Simulation summary

hafnium oxide (110) (polar orthorhombic hafnia type) with a palladium(111) overlayer by r2SCAN+rVV10 => interfacial spacing d 2.08 angstrom
InBi4Se7 (space group P-3m1, no. 164), (0001)-plane biaxial strain: +2% by r2SCAN+D3(BJ) => (0001) out-of-plane strain -2.498 %
Zn4P6N12Se (211) (space group I-43m, no. 217), outermost layer a half-occupied layer of N, subsurface 2 P, from the bulk band edges by r2SCAN => surface ionization energy 7.16 eV
BeO (beryllia) (space group Pm-3n, no. 223) by r2SCAN shifted to the HSE06 gap => threshold energy for direct absorption of 10 per micrometer 9.24 eV, direct contribution to the absorption coefficient at 589 nm 0.00 per μm, ideal solar cell efficiency η (thickness L = 0.5 μm, direct absorption) 0.0 %
Hf2SnS4Se2 (space group P3m1), at 2 GPa by MACE-MPA-0+D3(BJ) (machine-learned potential) => cell volume per atom 21.7 Å³ per atom
a-Ta17.1Zr7.9Al6.6O68.4 by r2SCAN+rVV10 (remark: a learned potential made the glass) => density 6.548 g/cm^3, Young's modulus E 115.868 GPa, average cation coordination number 5.656, average bond length 1.988 angstrom, formation energy -3.203 eV atom⁻¹
Ba2V2O7 (barium divanadate) (space group C2/m, no. 12), hole carriers by r2SCAN with spin–orbit coupling => largest ratio of power factor to scattering time at 300 K 9.7 ×10¹⁰ W/(m K² s), largest ratio of power factor to scattering time at 600 K 13 ×10¹⁰ W/(m K² s), largest ratio of power factor to scattering time at 900 K 14 ×10¹⁰ W/(m K² s)
SrRh2Ir3 (space group P6/mmm, no. 191) by r2SCAN => modulus of elasticity in shear 85.8 GPa, elastic modulus 225 GPa, Poisson's ratio ν 0.31, density 13.7 g/cm^3, inverse volume compressibility 199 GPa, universal anisotropy factor AU 0.10
MgZrN2 (space group R-3m), at 5 GPa by r2SCAN => wavenumber of the lowest-lying optical phonon at the Brillouin zone centre (negative if imaginary) 178.2 cm-1, isotropic average of the lattice thermal conductivity tensor at 300 K 20.84 W/m·K, phonon thermal conductivity perpendicular to the c-axis at 300 K 23.70 W/m·K, κL along the c axis at 300 K 15.10 W/m·K, average lattice thermal conductivity of the isotopically pure crystal at 300 K 21.78 W/m·K
Bi4O7 (space group P-1), -2% biaxial strain in the (001) plane by PBEsol (remark: doubtful) => mean clamped-ion dielectric constant 7.177, static refractive index n(0) averaged over directions 2.679
Cs2IrOCl5 (space group Cmcm, no. 63) by HSE06 => optical dielectric constant 3.16, index of refraction (n) 1.78, refractive index anisotropy (Δn) 0.047, optical reflectivity at photon energies below Eg 0.078, electronic polarisability 24.6 Å³ per formula unit
TiSi2O6 (space group C2, no. 5) by r2SCAN (remark: doubtful: two programs disagree under PBEsol) => isotropically averaged linear thermal expansion coefficient (TEC) at 300 K 12.05 ppm/°C
Ce2O2Te (cerium oxytelluride) (space group I4/mmm, no. 139), (103) facet, outermost layer O, subsurface Ce by r2SCAN => μ_loc (topmost Ce atoms) 0.91 μB
Sr5Ag2Bi5 (space group C2/m, no. 12) by r2SCAN+rVV10 => EFG tensor eigenvalue Vzz for Ag 13.2 ×10²¹ V/m², quadrupole asymmetry parameter for silver 0.17
Sr2SmCu2TaO8 (space group P4/mmm, no. 123) by r2SCAN+U (remark: 4f levels left out) => E_hull 19 meV/atom, density 7.11 g/cm^3, total magnetic moment μ_tot excluding 4f electrons 0.00 μB per formula unit, DFT+SOC formation energy -2.713 eV atom⁻¹
LaScZn2Al2 (space group P-3m1, no. 164) by r2SCAN => spin polarisation at the Fermi level -22 %
ErCl3 (erbium(III) chloride) (space group C2/m, no. 12) by vdW-DF3-opt2 => formation energy from the elements -2.48 eV atom⁻¹; vs measured: formation enthalpy = -998.7 kJ/mol (298 K)
K2SnAs2S6 (space group P-3), electrons by r2SCAN with spin–orbit coupling => thermopower at 600 K for a doping level of 1e+18 cm⁻³ -516 μV K⁻¹, thermopower at 600 K for a doping level of 1e+19 cm⁻³ -320 μV K⁻¹, thermopower at 600 K for a doping level of 1e+20 cm⁻³ -145 μV K⁻¹, thermopower at 600 K for a doping level of 1e+21 cm⁻³ -36 μV K⁻¹
CsNpSnSe3 (space group P21/m, no. 11) by r2SCAN+rVV10 => E_hull 20 meV/atom, cohesion energy 4.22 eV atom⁻¹, density 5.65 g/cm^3, DFT+SOC formation energy -1.304 eV atom⁻¹
ferroelectric lithium metatantalate, F interstitial defect, at the defect's most favorable μ limit by r2SCAN with HSE06 band edges => energy of formation for net charge +3 with the electron chemical potential at the VBM -2.08 eV, energy of formation for net charge +1 with the electron chemical potential at the VBM 0.64 eV, energy of formation for net charge 0 with the electron chemical potential at the VBM 3.63 eV, energy of formation for net charge -1 with the electron chemical potential at the VBM 5.30 eV
Rb3AgNp2O9 (space group P-3m1, no. 164) by r2SCAN with spin–orbit coupling => magnitude of the valence-band spin splitting 0.00 meV, spin-splitting parameter α of the valence band 0.00 eV Å, SOC-induced conduction-band spin splitting 0.00 meV, spin-splitting strength α in the conduction band 0.00 eV Å
Ti3O (space group Cmmm) by r2SCAN => absorptive part ε2 of the interband dielectric function averaged from 800 to 2500 nm 32
PaAs(100)/RbPrSe2(10-14) stack by r2SCAN+rVV10 (remark: this method failed a lab check: work of separation) => work of separation 0.720 J m-2
TiCuGaAl (space group Pmmm) by r2SCAN => cell volume per atom 14.3 Å³ per atom
Pm-3m YAg(100) on Pnna GeAsSe(001) by r2SCAN+rVV10 => minimum atom–atom distance between film and substrate 2.70 angstrom, interfacial dipole energy -1.74 eV
Rb2CaCdF6 (space group Fm-3m, no. 225) by SevenNet-l3i5+D3(BJ) (machine-learned potential) => cell volume per atom 17.9 Å³ per atom
Ba2Mg3GaGe4 (space group P-4m2, no. 115) by r2SCAN => EFG tensor eigenvalue Vzz for Ba -1.90 ×10²¹ V/m², quadrupole asymmetry parameter for barium 0.89, absolute value of eQV_zz/h at the barium nucleus 10.8 MHz, highest Ba NQR frequency 6.08 MHz, EFG tensor eigenvalue Vzz for Ga -1.44 ×10²¹ V/m², quadrupole asymmetry parameter for gallium 0.00
USc6C6 (space group R-3, no. 148) by r2SCAN => formation energy from the elements -0.58 eV atom⁻¹
Zr2Ag2ZnF14 (space group C2/m, no. 12) by PBEsol (remark: doubtful) => hole conductivity effective mass (directional harmonic mean) 1.931 m_e
Pd7Cu4Sn (space group P-3m1, no. 164) by r2SCAN => imaginary part of the interband dielectric function at 3 eV 9.0, imaginary part of the interband dielectric function at 5 eV 5.4
ZnSnF4 (space group P-1, no. 2), hole carriers by HSE06 with spin–orbit coupling => thermopower at 900 K for a doping level of 1e+18 cm⁻³ 724 μV K⁻¹, thermopower at 900 K for a doping level of 1e+19 cm⁻³ 525 μV K⁻¹, thermopower at 900 K for a doping level of 1e+20 cm⁻³ 327 μV K⁻¹, thermopower at 900 K for a doping level of 1e+21 cm⁻³ 134 μV K⁻¹
Li4UO5 (space group I4/m, no. 87), N atom occupying an O lattice site, site multiplicity 2, Wyckoff letter b, coordinates 0, 0, 0.5 by r2SCAN with HSE06 band edges => zero-phonon transition energy for electron capture by the q = 0 defect 2.37 eV, Franck–Condon shift for electron capture at charge 0 0.78 eV, mean phonon energy ħω for electron capture at q = 0 66 meV, Huang–Rhys factor (lower bound) for electron capture in the 0 charge state 11.9, classical energy barrier to non-radiative electron capture by the defect in charge state 0 0.81 eV, luminescence band maximum for radiative capture of an electron by the defect with charge 0 1.59 eV